{"compound": "SnSr", "space_group": "Cmcm, orthorhombic", "system": "Mössbauer signal from 119Sn nuclei", "method": "r²SCAN", "isomer shift at Sn nuclei (CaSnO3 or SnO2 standard) [mm/s]": 2.01, "Sn quadrupole splitting [mm/s]": 1.58, "Vzz at the Sn nucleus [×10²¹ V/m²]": -18.0, "asymmetry parameter η of the Sn EFG tensor": 0.61}
{"compound": "CaSnSe2", "space_group": "P4/mmm", "system": "119Sn Mössbauer spectrum", "method": "r²SCAN+rVV10", "isomer shift at Sn nuclei (CaSnO3 or SnO2 standard) [mm/s]": 3.70, "asymmetry parameter η of the Sn EFG tensor": 0.00}